Calculated properties

Compound; Space group; System; Method; Result
Ba2 Rh2 Zn3; C2/m, No. 12; -; r²SCAN; "absorption cross section per unit volume of a small sphere in water from 400 to 700 nm 21 μm²/μm³; absorption cross section per unit volume of a small sphere in water from 700 to 1350 nm 6.0 μm²/μm³"
ZnC₂O₄·4H₂O; P3₁21, No. 152; -; r²SCAN+rVV10 shifted to the HSE06 gap; "refractive index in the long-wavelength limit 1.51; high-frequency dielectric constant ε_∞ 2.29; index of refraction at 589 nm 1.53; optical anisotropy Δn in the long-wavelength limit 0.007; refractive-index anisotropy at 589 nm 0.008; Abbe number (ν_d) 61"
W2CuSn; Pm; -; r²SCAN; computed bandgap energy 0.00 eV
Na₂Ni(SeO₄)₂·2H₂O; P-1, No. 2; -; r²SCAN+U; magnetization M 0.00 μ_B/atom
CsRb2Mo3F12; R-3m; -; r²SCAN+U; conduction-band effective mass 2.70 m_e
Ba1 Ge1 Li2 S2 Se2; Fmm2, No. 42; -; r²SCAN; softest optical mode frequency at q = 0 (negative if unstable) 72.29 cm⁻¹
Cd1 Cu2 Ge1 S1 Te3; Cm, No. 8; point defect V_Cu; HSE06; "E(0/-) - E_VBM 0.03 eV; E_CBM - E(0/-) 0.73 eV"
HfTiTaPd; P4mm; -; MACE-MPA-0 (machine-learned potential); volume per atom 17.8 A^3/atom